crystal, space group, functional, coefficient of the T-linear term in the electronic heat capacity [mJ/(mol K²)]
Co₅Ag₃, "Cmmm, no. 65", PBEsol+DMFT, 284.32